{"formula": "Sc2SeS2", "sg": "Immm", "case": "hole transport", "xc": "r2SCAN + spin-orbit coupling", "highest power factor over relaxation time (300 K) [×10¹⁰ W/(m K² s)]": 11, "highest power factor over relaxation time (600 K) [×10¹⁰ W/(m K² s)]": 33, "highest power factor over relaxation time (900 K) [×10¹⁰ W/(m K² s)]": 53}
{"formula": "TaTi3Co2", "sg": "Fmm2", "xc": "PBEsol", "density of states within about 0.4 eV of the Fermi level [states/eV per atom]": 1.329, "highest zone-centre vibration of the computed cell [cm⁻¹]": 288.6, "energy of mixing from Ta2Co and Ti2Co in the I4/mcm structure [meV/atom]": 15.54}
{"formula": "La3GaSi", "sg": "P2_1/m", "case": "(010)-oriented surface, 9.7 Å slab", "xc": "optB88-vdW", "remark": "doubtful: it includes the strain energy of another functional's geometry", "surface energy [J/m2]": 1.01}
{"formula": "CoAg2Sb8", "sg": "P-1", "case": "at the lattice parameters of CoNi2Sb8", "xc": "LDA (VWN)", "density of states within about 0.4 eV of the Fermi level [states/eV per atom]": 0.443}
{"formula": "LaSiTe3", "sg": "P2_1/c", "xc": "r2SCAN+rVV10", "electrons per atom (filled shells, Te 5p)": 4.4, "band centre from the valence band top (filled shells, Te 5p) [eV]": -2.02}
{"formula": "KLiScBr5", "sg": "C2/c", "xc": "r2SCAN+rVV10", "nearest neighbours (Li–Br) [Å]": 2.46, "nearest neighbours (Sc–Br) [Å]": 2.63, "nearest neighbours (K–Br) [Å]": 3.19}
{"formula": "anatase titanium dioxide", "sg": "I4_1/amd", "case": "H–vacancy complex (H_i–V_Ti)", "xc": "HSE06", "binding energy (positive if they attract) (Fermi level at the conduction band's bottom) [eV]": 1.13}
{"formula": "CrB (chromium monoboride)", "sg": "Cmcm", "case": "[001], [010] shear strain component = +2.25%", "xc": "LDA", "lowest optical phonon at the zone centre (negative if imaginary) [cm⁻¹]": 290.8}
{"formula": "Hf3PtC", "sg": "Cmcm", "xc": "r2SCAN", "electrons per atom (filled shells, Hf 5d)": 2.9, "band centre from the Fermi level (filled shells, Hf 5d) [eV]": -2.53, "electrons per atom (filled shells, Pt 5d)": 8.8, "band centre from the Fermi level (filled shells, Pt 5d) [eV]": -4.07, "electrons per atom (filled shells, C 2p)": 3.4, "band centre from the Fermi level (filled shells, C 2p) [eV]": -3.26}
{"formula": "Rb3Ba2PaS6", "sg": "C2/m", "xc": "r2SCAN+rVV10", "distance to the next valence band [eV]": 0.08}
{"formula": "low quartz (silica)", "case": "Mg–Ga complex (MgSi–GaSi)", "xc": "HSE06", "remark": "Ga_Si–Mg_Si(-3) may not be converged", "transition level above valence band (-2/-3) [eV]": 4.96, "transition level below conduction band (-2/-3) [eV]": 2.83}
{"formula": "LaYBi2", "sg": "P4/mmm", "xc": "HSEsol", "density of states within about 0.2 eV of the Fermi level [states/eV per atom]": 0.086}